Simulation summary

Formula; System; Method; Seebeck coefficient at 300 K and a carrier concentration of 1e+18 cm⁻³ [uV/K]; Seebeck coefficient at 300 K and a carrier concentration of 1e+19 cm⁻³ [uV/K]; Seebeck coefficient at 300 K and a carrier concentration of 1e+20 cm⁻³ [uV/K]
trirutile MgSb2O6; conduction electrons; r2SCAN + spin-orbit coupling; -342; -159; -44